Task: estimate the r²SCAN result for Sc4FeCo (P4/mmm, tetragonal).
Answer: mean Bader charge (Sc) 1.15 e, mean Bader charge (Fe) -2.25 e and mean Bader charge (Co) -2.35 e

Q: What does r²SCAN give for Ta4Nb5Rh2 (C2/m, monoclinic)?
A: The mean Bader charge (Ta) is 0.27 e, the mean Bader charge (Nb) is 0.33 e and the mean Bader charge (Rh) is -1.35 e.

Q: What does r²SCAN+U give for Cd6NiO8 (Fm-3m, cubic)?
A: The mean Bader charge (Cd) is 1.27 e, the mean Bader charge (Ni) is 1.53 e and the mean Bader charge (O) is -1.14 e.

Task: estimate the r²SCAN result for La2MgPd4Al3 (P-4m2, tetragonal).
Answer: mean Bader charge (La) 1.55 e, mean Bader charge (Mg) 1.48 e, mean Bader charge (Pd) -2.11 e and mean Bader charge (Al) 1.29 e

Task: estimate the r²SCAN+rVV10 result for Sr2SeBr2F (Ibam).
Answer: mean Bader charge (Sr) 1.60 e, mean Bader charge (Se) -0.75 e, mean Bader charge (Br) -0.79 e and mean Bader charge (F) -0.87 e

Q: What does r²SCAN give for CrP4 (chromium tetraphosphide) (Cc, monoclinic)?
A: The mean Bader charge (Cr) is 0.97 e and the mean Bader charge (P) is -0.24 e.

Task: estimate the r²SCAN result for CaRhIrAs2 (I-4m2, tetragonal).
Answer: mean Bader charge (Ca) 1.45 e, mean Bader charge (Rh) -0.26 e, mean Bader charge (Ir) -0.58 e and mean Bader charge (As) -0.30 e

Q: What does r²SCAN give for NbFePt14 (P4/mmm, tetragonal)?
A: The mean Bader charge (Nb) is 1.76 e, the mean Bader charge (Fe) is 1.07 e and the mean Bader charge (Pt) is -0.20 e.

Q: What does r²SCAN give for LaRuRhB2 (F222, orthorhombic)?
A: The mean Bader charge (La) is 1.62 e, the mean Bader charge (Ru) is -0.49 e, the mean Bader charge (Rh) is -0.60 e and the mean Bader charge (B) is -0.27 e.

Task: estimate the r²SCAN+rVV10 result for InSb2Se (Cm).
Answer: mean Bader charge (In) 0.71 e, mean Bader charge (Sb) 0.05 e and mean Bader charge (Se) -0.81 e

Task: estimate the r²SCAN result for Er2Au5F21 (P-1, triclinic).
Answer: mean Bader charge (Er) 2.43 e, mean Bader charge (Au) 1.59 e and mean Bader charge (F) -0.61 e

Task: estimate the r²SCAN result for Ti3Nb3Ge4 (Amm2, orthorhombic).
Answer: mean Bader charge (Ti) 1.23 e, mean Bader charge (Nb) 0.56 e and mean Bader charge (Ge) -1.34 e